Calculated properties

compound, symmetry, system, functional, remark, "κL along b at 300 K (BTE, HSE06, one element's mass modified) [W m-1 K-1]", c-axis lattice thermal conductivity κl at T = 300 K from Boltzmann transport with the HSE06 hybrid functional and a modified mass for one element [W m-1 K-1]
yttrium copper sulfide (Y5CuS4), No. 87, "temperature: 300, mass of: Cu, mass: 254.0", "Boltzmann equation in the hybrid HSE06, with Cu's mass set to 254", "without scattering by electrons; metallic, and in good metals electrons carry most of the heat; the lattice part leaves out scattering by electrons, so may be too high", 8.91, 12.46